First-principles data

- ScNbB4 (P6/mmm): r2SCAN ρ$_{ph}$(300 K) along the best-conducting direction (r2SCAN) 8.30 μΩ cm
- Ni2Fe2YCaGe2Si2 (No. 115): r2SCAN cell volume per atom 16.0 Å3/atom
- Ba$_2$B$_3$S$_6$Cl (#155): HSE06 static k value 6.3
- Al$_4$Co (#87): PBE+D2 theoretical band gap 0.00 eV